DFT results

Q: What does HSEsol give for ordered BaMg0.25Zn0.75Ge (I-42m)?
A: The electronic DOS in a window of about ±0.4 eV centered on the Fermi energy is 0.116 states/eV per atom.